Simulation summary

crystal & symmetry & functional & result \\
\hline
Y2Al3Si & Pmm2, No. 25 & DFT (r2SCAN) & field gradient Vzz (Si) -0.94 ×10²¹ V/m²; field gradient's asymmetry (Si) 0.75 \\
AuGe2 & C2/c, No. 15 & DFT (r2SCAN) & volume 22 Å³/atom \\